DFT results

When monoclinic ordered AgGaS0.5Se1.5 (C2, monoclinic) is calculated with DFT (PBEsol), the unit cell volume is 372.8 Å³ and the number of atoms in the cell is 16.

We ran PET-OMat-S (machine-learned potential) on orthorhombic ZnPbPSb (Pmm2, orthorhombic) and found that its cell volume is 116.9 Å³ and its number of formula units Z is 1.

We ran hybrid DFT (HSE06) on Zn2ThSiN4 (I-42m) and found that its conventional cell volume (Z = 2) is 191.0 Å³.

We ran HSEsol on triclinic TlAl2TeBr5 (P-1, triclinic) and found that its cell volume (Z = 2) is 639.0 Å³ and its volume per atom is 35.50 Å³.

We ran MACE-MPA-0+D3(BJ) (machine-learned potential) on PbFCl-type ZrOS and found that its unit cell volume (Z = 2) is 81.47 Å³ and its volume per atom is 13.58 Å³.

We ran r2SCAN+rVV10 on triclinic C20H24N2O6S2 (P-1, triclinic) and found that its volume of the unit cell is 487.1 Å³, its number of formula units Z is 1 and its volume per atom is 9.020 Å³.

When ScTaAl4 (F-43m) is calculated with hybrid DFT (HSE06), the volume of the conventional unit cell is 397.4 Å³ and the number of formula units Z is 4.

We ran r2SCAN+rVV10 on orthorhombic In3Al2N2P3 (Imm2, orthorhombic) and found that its unit cell volume (Z = 2) is 376.9 Å³.

When hexagonal K2WF6 (P-62m, hexagonal) is calculated with DFT (r2SCAN), the unit-cell volume is 120.9 Å³ and the number of formula units Z is 1.

We ran PET-MAD-S 1.6 (machine-learned potential) on orthorhombic In4P3Sb (Pmm2, orthorhombic) and found that its unit-cell volume is 222.1 Å³, its number of formula units Z is 1 and its volume per atom is 27.76 Å³.

When monoclinic NaAgSiF6 (P2_1/c, monoclinic) is calculated with DFT (r2SCAN), the volume of the unit cell is 463.7 Å³ and the number of formula units Z is 4.

We ran revTPSS on rhombohedral ZrTaCSi (R3m, rhombohedral) and found that its conventional cell volume (hexagonal axes, Z = 3) is 177.9 Å³.

When orthorhombic V5Pb (Cmmm, orthorhombic) is calculated with DFT (r2SCAN), the volume of the unit cell is 178.1 Å³ and the number of atoms in the cell is 12.

We ran revTPSS on orthorhombic YNi2In (Pmma, orthorhombic) and found that its unit cell volume (Z = 2) is 137.8 Å³ and its volume per atom is 17.22 Å³.

We ran DFT (PBE) on rhombohedral Au3Y3Se5S (R3, rhombohedral) and found that its cell volume V (hexagonal axes) is 981.8 Å³ and its number of atoms in the cell is 36.

We ran DFT (r2SCAN) on rhombohedral Cs3Ag3P2 (R-3m, rhombohedral) and found that its volume of the conventional unit cell (hexagonal axes) is 764.6 Å³, its number of formula units Z is 3 and its volume per atom is 31.86 Å³.

We ran SevenNet-l3i5 (machine-learned potential) on tetragonal Li4SO (P4/mmm, tetragonal) and found that its unit cell volume is 70.73 Å³ and its number of atoms in the cell is 6.

We ran PBE0 on Sc2Ga2InN5 (Immm) and found that its conventional cell volume is 216.8 Å³ and its number of atoms in the cell is 20.

We ran PET-OMat-S (machine-learned potential) on orthorhombic Sr4Ir2Pt2C3N (Fmmm, orthorhombic) and found that its unit-cell volume (48 atoms) is 950.6 Å³.

We ran r2SCAN+U on CaNiScO4 (P-1) and found that its unit-cell volume is 303.2 Å³, its number of atoms in the cell is 28 and its volume per atom is 10.83 Å³.

When rhombohedral Mo3W3Si2 (R32, rhombohedral) is calculated with DFT (r2SCAN), the volume of the unit cell (hexagonal axes) is 352.7 Å³ and the number of formula units Z is 3.

When tetragonal BiPOS2 (P4/nmm, tetragonal) is calculated with rev-vdW-DF2, the cell volume (Z = 2) is 182.3 Å³.

When cubic CsCdBr3 is calculated with DFT (r2SCAN), the volume of the unit cell is 170.9 Å³ and the number of atoms in the cell is 5.

We ran PET-OMat-S (machine-learned potential) on hexagonal Ti3Se4 (P6_3/m, hexagonal) and found that its unit-cell volume is 305.5 Å³, its number of atoms in the cell is 14 and its volume per atom is 21.82 Å³.